DFT results

Sr<sub>3</sub>Ag<sub>4</sub>Sn<sub>4</sub> (Immm, #71)
functional: r²SCAN
ω<sub>p</sub>: 3.39 eV
rms Fermi velocity ⟨v_F²⟩^(1/2): 4.62 ×10⁵ m/s
bulk resistivity × electron mean free path: 21.4 ×10⁻¹⁶ Ω m²
minimum plasma frequency: 2.98 eV
max. plasma freq.: 3.89 eV
ρλ product along the best axis: 16.6 ×10⁻¹⁶ Ω m²

Ti<sub>2</sub>NbGa<sub>3</sub> (Cmmm, #65)
functional: r²SCAN
ω<sub>p</sub>: 4.64 eV
rms Fermi velocity ⟨v_F²⟩^(1/2): 5.05 ×10⁵ m/s
bulk resistivity × electron mean free path: 12.1 ×10⁻¹⁶ Ω m²
minimum plasma frequency: 4.53 eV
max. plasma freq.: 4.72 eV
ρλ product along the best axis: 11.2 ×10⁻¹⁶ Ω m²